{"formula": "Y₂Rh₄Ga₃", "sg": "Cmce", "xc": "DFT-r2SCAN", "bare conduction-electron plasma energy E_p [eV]": 2.60, "minimum Drude plasma frequency over polarization directions [eV]": 1.91, "first (lowest) plasmon energy [eV]": 14.27, "plasmonic quality factor −ε_1/ε_2 at 633 nm": 0.09, "percentage of solar radiation absorbed by an opaque slab [%]": 41, "VLT (10 nm film) [%]": 22}
{"formula": "TaV2Mo", "sg": "P4/mmm", "xc": "DFT-r2SCAN", "bare conduction-electron plasma energy E_p [eV]": 6.03, "minimum Drude plasma frequency over polarization directions [eV]": 5.06, "first (lowest) plasmon energy [eV]": 11.08, "percentage of solar radiation absorbed by an opaque slab [%]": 35, "VLT (10 nm film) [%]": 16, "bandwidth of hyperbolic dispersion [eV]": 0.00}